1. MnAl$_2$AsO$_8$ in Cmmm, T/K = 600: r²SCAN+U median free path (heat carriers) 23 nm, median speed (heat carriers) 4.7 km/s, median lifetime (heat carriers) 4.2 ps
2. BaSrMn2O5 in P4/mmm, at 600 K: r²SCAN+U median free path (heat carriers) 18 nm, median speed (heat carriers) 3.3 km/s, median lifetime (heat carriers) 5.7 ps